First-principles data

- UCoP2 (P4/nmm, tetragonal): LDA magnetic moment 1.24 μB/formula unit
- LuMn3B4O12 (R32, rhombohedral): r²SCAN (remark: another spin order may be lower) magnetic moment 12.0 μB/formula unit